SnZn2SiAs4 (I-4), molybdenum-for-tin substitution / the study of a defect in HSE06 (with r2SCAN's lattice and size correction) / defect's donor level by HSE06, below the conduction-band bottom 1.37 eV / defect's acceptor level by HSE06, above the valence-band top 1.17 eV / defect's deepest level by HSE06, from the nearer band edge 0.25 eV